Calculated properties

PET-OMat-S (machine-learned potential) run on ilmenite-type LiO₃Ta finished: unit cell volume (hexagonal axes) = 346.3 Å³, number of atoms in the cell = 30, volume per atom = 11.54 Å³
HSE06 run on PdCrO2 (R-3m) finished: cell volume V (hexagonal axes, 12 atoms) = 134.2 Å³
revPBE run on h-ScN (P63/mmc) finished: volume of the conventional unit cell (Z = 2) = 55.12 Å³
LDA+SOC run on BaMgSc₂ (Fm3̄m, #225) finished: cell volume V (Z = 4) = 423.3 Å³, volume per atom = 26.46 Å³
PBE run on SiTa (I4̄m2, #119) finished: cell volume V (4 atoms) = 67.51 Å³
PBE run on CoGd₂MnO₆ (P2₁/c, #14) finished: conventional cell volume (20 atoms) = 226.8 Å³, volume per atom = 11.34 Å³
r²SCAN run on In₄S₃ (R3̄m, #166) finished: unit cell volume (hexagonal axes, Z = 3) = 499.8 Å³
r²SCAN run on AlInN₂ (Pmc2₁, #26) finished: unit-cell volume = 102.1 Å³, number of atoms in the cell = 8
r²SCAN run on HfZrLi2 (P4mm) finished: conventional cell volume (4 atoms) = 86.40 Å³
r²SCAN run on B₂CPt₂Y (I4/mmm, #139) finished: cell volume V (Z = 2) = 154.1 Å³
r²SCAN run on GeNi₂Sc (Fm3̄m, #225) finished: unit cell volume = 212.6 Å³, number of formula units Z = 4
PET-MAD-S 1.6 (machine-learned potential) run on NaCuHgSnSe4 (I-4) finished: unit cell volume (Z = 2) = 439.3 Å³
PBE run on Cl₅K₂NOs (I4mm, #107) finished: volume of the conventional unit cell = 488.9 Å³, number of formula units Z = 2
HSE06 run on Au₂InSb (P1, #1) finished: unit-cell volume = 87.76 Å³, number of formula units Z = 1
r²SCAN run on CaCo₂Ru₂Si₄SrTb₂ (P222₁, #17) finished: unit-cell volume = 483.1 Å³, number of atoms in the cell = 24
r²SCAN+rVV10 run on Cu₂S₃Zr (C2/m, #12) finished: volume of the conventional unit cell = 441.6 Å³, number of formula units Z = 4